Computed values

Calculations on Sr2Ag3In in Cm with r2SCAN+D3(BJ) yield a conventional cell volume of 311.3 Å³ and a number of formula units Z of 2. With vdW-DF2, we obtain for 1T-titanium disulfide a cell volume V of 63.61 Å³ and a number of atoms in the cell of 3. With GGA-PBE, we obtain for cubic ZrW2 in Fd-3m, #227 a volume of the conventional unit cell (24 atoms) of 449.1 Å³. Calculations on Ti4MoAl in P3m1 with r²SCAN yield a unit cell volume (Z = 1) of 99.18 Å³. With r²SCAN, we obtain for tetragonal NdCoSi3 in I4mm, #107 a volume of the conventional unit cell of 162.3 Å³, a number of formula units Z of 2 and a volume per atom of 16.23 Å³. Calculations on orthorhombic HfVB2 in Amm2, #38 with GGA-PBEsol yield a conventional cell volume (Z = 2) of 86.40 Å³. With GFN1-xTB (tight binding), we obtain for trigonal In3BN4 in P3m1, #156 a cell volume (8 atoms) of 115.2 Å³ and a volume per atom of 14.40 Å³. With GGA-PBEsol, we obtain for monoclinic MgCd5S4Te2 in Cm, #8 a cell volume of 654.6 Å³ and a number of formula units Z of 2.